Formula; Space group; Method; Result
cubic AlN; No. 216; r2SCAN; "band gap's slope at 300 K (by thermal expansion) -0.01 meV/K; band gap's zero point shift (by thermal expansion) -7 meV; band gap's shift at 300 K (by thermal expansion) -8 meV"
orthorhombic perovskite CaTiO3; -; r2SCAN; "band gap's slope at 300 K (by thermal expansion) -0.11 meV/K; band gap's zero point shift (by thermal expansion) -21 meV; band gap's shift at 300 K (by thermal expansion) -42 meV"
MgCdTe2; R3m; r2SCAN; "band gap's slope at 300 K (by vibrations at a fixed lattice) -0.54 meV/K; band gap's zero point shift (by vibrations at a fixed lattice) -58 meV; band gap's shift at 300 K (by vibrations at a fixed lattice) -193 meV"
Cu3GaAl2Se6; No. 5; r2SCAN; "band gap's slope at 300 K -0.30 meV/K; band gap's zero point shift -70 meV; band gap's shift at 300 K -123 meV; band gap's change from 0 to 300 K -53 meV; mean electronic permittivity 7.70"